DFT results

Crystal & Space group & Case & Functional & Remark & Result \\
\hline
monoclinic Al2CaSiO6 & Cc, monoclinic & manganese at the aluminum position (Mn_Al), site 4a at 0.3 0.4 0.97, in the growth that favours it most & r2SCAN with HSE06 band edges & further charges may be stable & E_f(q = -1, EF = E_VBM) 5.43 eV; E_f(q = -2, EF = E_VBM) 11.59 eV \\
Be2GeSiP4 & I-4 & C on P's site, in the growth that favours it most & r2SCAN with HSE06 band edges & - & E_f(q = 0, EF = E_VBM) 2.59 eV; E_f(q = -1, EF = E_VBM) 2.65 eV \\
alpha-GeTe & - & magnesium in an interstitial position (Mg_i), in the growth that favours it most & r2SCAN+rVV10 with HSE06 band edges & further charges may be stable & E_f(q = +2, EF = E_VBM) 1.76 eV; E_f(q = +1, EF = E_VBM) 2.48 eV; E_f(q = 0, EF = E_VBM) 3.21 eV \\
8H-ZnS & P63mc, hexagonal & hydrogen in an interstitial position (H_i), in the growth that favours it most & r2SCAN with HSE06 band edges & - & E_f(q = +1, EF = E_VBM) 0.41 eV; E_f(q = 0, EF = E_VBM) 2.99 eV; E_f(q = -1, EF = E_VBM) 4.72 eV \\
Bi10O12(SeO4)3 & C2 & interstitial O, in equilibrium with the phases into which the crystal would decompose & r2SCAN with HSE06 band edges & further charges may be stable & E_f(q = +1, EF = E_VBM) 0.47 eV; E_f(q = 0, EF = E_VBM) 1.42 eV; E_f(q = -1, EF = E_VBM) 3.11 eV; E_f(q = -2, EF = E_VBM) 4.37 eV \\
orthorhombic HfRbF5 & Cmce, orthorhombic & native rubidium interstitial (Rb_i), in the growth that favours it most & r2SCAN with HSE06 band edges & further charges may be stable & E_f(q = +1, EF = E_VBM) -4.67 eV; E_f(q = 0, EF = E_VBM) 2.73 eV \\
Ba2CaC6O6N6 & R-3 & La on Ba's site, in equilibrium with the phases into which the crystal would decompose & r2SCAN with HSE06 band edges & further charges may be stable & E_f(q = +1, EF = E_VBM) -2.50 eV \\
HfS2 & Fd-3m & F on S's site, in the growth that favours it most & r2SCAN with HSE06 band edges & - & E_f(q = +1, EF = E_VBM) -0.96 eV; E_f(q = 0, EF = E_VBM) 0.47 eV \\
tetragonal Al2Ca3O6 & I4/mmm, tetragonal & silicon at the aluminum position (Si_Al), in the growth that favours it most & r2SCAN with HSE06 band edges & - & E_f(q = +1, EF = E_VBM) -1.79 eV \\
orthorhombic ZrCuKSe3 & Cmcm, orthorhombic & antisite potassium on the copper sublattice (K_Cu), in the growth that favours it most & r2SCAN with HSE06 band edges & - & E_f(q = 0, EF = E_VBM) 3.14 eV \\
orthorhombic ScAuLa2Te5 & Cmc21, orthorhombic & tellurium vacancy (V_Te), site 4a at 0 0.04 0.62, in the growth that favours it most & r2SCAN+rVV10 with HSE06 band edges & - & E_f(q = +2, EF = E_VBM) 1.74 eV; E_f(q = +1, EF = E_VBM) 1.38 eV; E_f(q = 0, EF = E_VBM) 0.97 eV; E_f(q = -1, EF = E_VBM) 1.76 eV \\
monoclinic AsSF & P21/m, monoclinic & native sulfur interstitial (S_i), in the growth that favours it most & r2SCAN+rVV10 with HSE06 band edges & further charges may be stable & E_f(q = 0, EF = E_VBM) 0.82 eV \\
zinc-blende GeSi & F-43m & Zn on Si's site, in the growth that favours it most & r2SCAN with HSE06 band edges & further charges may be stable & E_f(q = 0, EF = E_VBM) 1.58 eV; E_f(q = -1, EF = E_VBM) 1.80 eV; E_f(q = -2, EF = E_VBM) 2.28 eV \\
orthorhombic TiBa2S4 & Pnma, orthorhombic & aluminum at the titanium position (Al_Ti), in the growth that favours it most & r2SCAN+rVV10 with HSE06 band edges & further charges may be stable & E_f(q = +1, EF = E_VBM) -0.10 eV; E_f(q = -1, EF = E_VBM) 1.50 eV \\
orthorhombic Zn3CdSe4 & Amm2, orthorhombic & antisite cadmium on the zinc sublattice (Cd_Zn), site 2a at 0 0 0.5, in the growth that favours it most & r2SCAN+rVV10 with HSE06 band edges & - & E_f(q = 0, EF = E_VBM) -0.05 eV \\
monoclinic Ge3SeS2 & P21/m, monoclinic & antisite sulfur on the selenium sublattice (S_Se), in the growth that favours it most & r2SCAN+rVV10 with HSE06 band edges & - & E_f(q = 0, EF = E_VBM) -0.02 eV \\
orthorhombic AlGaO3 & Pna21, orthorhombic & hydrogen in an interstitial position (H_i), in the growth that favours it most & r2SCAN with HSE06 band edges & - & E_f(q = +1, EF = E_VBM) -2.47 eV; E_f(q = -1, EF = E_VBM) 6.98 eV \\
monoclinic In2ZnCu2S5 & Cm, monoclinic & antisite zinc on the copper sublattice (Zn_Cu), site 2a at 0 0 0, in the growth that favours it most & r2SCAN with HSE06 band edges & - & E_f(q = +1, EF = E_VBM) -0.62 eV; E_f(q = 0, EF = E_VBM) 0.52 eV \\
triclinic PdY6Br10 & P-1, triclinic & tellurium at the bromine position (Te_Br), site 2i at 0.45 0.82 0.09, in the growth that favours it most & r2SCAN+rVV10 with HSE06 band edges & further charges may be stable & E_f(q = -1, EF = E_VBM) 0.53 eV \\
orthorhombic Ti3GeO8 & C222, orthorhombic & titanium vacancy (V_Ti), site 4k at 0.25 0.25 0.75, in the growth that favours it most & r2SCAN with HSE06 band edges & - & E_f(q = -4, EF = E_VBM) 13.08 eV \\
Ca2ZrO4 & Pbam & interstitial Ca, in the growth that favours it most & r2SCAN with HSE06 band edges & further charges may be stable & E_f(q = +2, EF = E_VBM) -4.46 eV; E_f(q = 0, EF = E_VBM) 5.17 eV \\
monoclinic PmPr2Cs3S6 & C2/m, monoclinic & terbium at the praseodymium position (Tb_Pr), in the growth that favours it most & r2SCAN+rVV10 with HSE06 band edges & - & E_f(q = +2, EF = E_VBM) -0.23 eV; E_f(q = +1, EF = E_VBM) -0.12 eV; E_f(q = 0, EF = E_VBM) 0.07 eV \\
monoclinic C12H18Br4 & Cc, monoclinic & hydrogen vacancy (V_H), site 4a at 0.39 0.4 0.06, in equilibrium with the phases into which the crystal would decompose & r2SCAN+rVV10 with HSE06 band edges & further charges may be stable & E_f(q = +1, EF = E_VBM) 0.26 eV; E_f(q = 0, EF = E_VBM) 1.14 eV; E_f(q = -1, EF = E_VBM) 4.26 eV \\
CuPt-ordered AlGaAs2 & - & silicon at the aluminum position (Si_Al), in the growth that favours it most & r2SCAN with HSE06 band edges & - & E_f(q = +1, EF = E_VBM) -0.53 eV; E_f(q = 0, EF = E_VBM) 1.18 eV; E_f(q = -1, EF = E_VBM) 3.37 eV \\
tetragonal Cd3HgTe4 & I-42m, tetragonal & indium at the cadmium position (In_Cd), site 2b at 0 0 0.5, in the growth that favours it most & r2SCAN+rVV10 with HSE06 band edges & - & E_f(q = +1, EF = E_VBM) -0.58 eV; E_f(q = 0, EF = E_VBM) 0.56 eV \\
monoclinic CuBSeS & Cc, monoclinic & fluorine at the selenium position (F_Se), in the growth that favours it most & r2SCAN with HSE06 band edges & - & E_f(q = +1, EF = E_VBM) 1.01 eV; E_f(q = 0, EF = E_VBM) 2.36 eV; E_f(q = -1, EF = E_VBM) 3.93 eV \\
SrSeO4 & P21/c & interstitial Li, in equilibrium with the phases into which the crystal would decompose & r2SCAN with HSE06 band edges & further charges may be stable & E_f(q = +1, EF = E_VBM) -2.82 eV \\
ferroelectric TaLiO3 & - & arsenic in an interstitial position (As_i), in the growth that favours it most & r2SCAN with HSE06 band edges & - & E_f(q = +5, EF = E_VBM) -11.90 eV; E_f(q = +4, EF = E_VBM) -8.97 eV; E_f(q = +3, EF = E_VBM) -6.66 eV; E_f(q = +2, EF = E_VBM) -2.23 eV; E_f(q = 0, EF = E_VBM) 6.63 eV; E_f(q = -1, EF = E_VBM) 10.46 eV \\
trigonal Cd5TeSe4 & P3m1, trigonal & tellurium vacancy (V_Te), site 1a at 0 0 0.92, in the growth that favours it most & r2SCAN+rVV10 with HSE06 band edges & further charges may be stable & E_f(q = +2, EF = E_VBM) 0.47 eV; E_f(q = +1, EF = E_VBM) 1.12 eV; E_f(q = 0, EF = E_VBM) 0.93 eV \\
orthorhombic Al4BaS7 & Pmn21, orthorhombic & aluminum vacancy (V_Al), site 4b at 0.25 0.18 0.42, in the growth that favours it most & r2SCAN with HSE06 band edges & - & E_f(q = -3, EF = E_VBM) 7.56 eV \\
orthorhombic TaBiO4 & Pnna, orthorhombic & native oxygen interstitial (O_i), in the growth that favours it most & r2SCAN with HSE06 band edges & - & E_f(q = +2, EF = E_VBM) 0.33 eV; E_f(q = +1, EF = E_VBM) 1.25 eV; E_f(q = 0, EF = E_VBM) 2.45 eV; E_f(q = -1, EF = E_VBM) 4.96 eV; E_f(q = -2, EF = E_VBM) 6.80 eV \\
Cu2ZnSiSe4 & Pmn21 & Cu on Zn's site, in the growth that favours it most & r2SCAN with HSE06 band edges & - & E_f(q = 0, EF = E_VBM) 0.56 eV; E_f(q = -1, EF = E_VBM) 0.63 eV \\